DFT results

| crystal | space group | method | bulk resistivity × MFP, directional mean [10⁻¹⁶ Ω m²] | ρλ figure of merit for basal-plane transport [10⁻¹⁶ Ω m²] | bulk resistivity × MFP, c direction [10⁻¹⁶ Ω m²] | VRH Poisson's ratio | longitudinal wave velocity of the polycrystalline aggregate [km s⁻¹] | polycrystalline transverse sound velocity [km s⁻¹] |
|---|---|---|---|---|---|---|---|---|
| YAgSi | P-6m2 | GGA-PBEsol | 13.57 | 19.74 | 8.348 | 0.258 | 5.104 | 2.915 |
| rhombohedral La₂RhSe | R3̄m, No. 166 | GGA-PBEsol | 17.80 | 19.77 | 14.84 | 0.319 | 3.978 | 2.053 |
| trigonal TiVN | P3m1, No. 156 | GGA-PBEsol | 27.00 | 29.70 | 22.85 | 0.266 | 8.361 | 4.721 |